DFT results

Calculations on Au8Zn2Si (Immm) with DFT (r2SCAN) yield a gold 5d density of states at the Fermi energy per eV per gold atom of 0.085, a zinc 3d density of states at the Fermi energy per eV per zinc atom of 0.004 and a silicon 3p density of states at the Fermi energy per eV per silicon atom of 0.39. Calculations on La6Bi3AsTe2 (C2/m) with r²SCAN+rVV10 yield a lanthanum 5d density of states at the Fermi energy per eV per lanthanum atom of 0.57, a lanthanum 4f density of states at the Fermi energy per eV per lanthanum atom of 0.091, a bismuth 6s density of states at the Fermi energy per eV per bismuth atom of 0.002, a bismuth 6p density of states at the Fermi energy per eV per bismuth atom of 0.090, an arsenic 4s density of states at the Fermi energy per eV per arsenic atom of 0.002 and an arsenic 4p density of states at the Fermi energy per eV per arsenic atom of 0.057. Calculations on FeCo5 (C2/m) with DFT (r2SCAN) yield an iron 3d density of states at the Fermi energy per eV per iron atom of 0.31 and a cobalt 3d density of states at the Fermi energy per eV per cobalt atom of 0.72. With DFT (r2SCAN), we obtain for HfMoFe (Imma) a hafnium 5d density of states at the Fermi energy per eV per hafnium atom of 0.55, a molybdenum 4d density of states at the Fermi energy per eV per molybdenum atom of 0.68 and an iron 3d density of states at the Fermi energy per eV per iron atom of 0.54.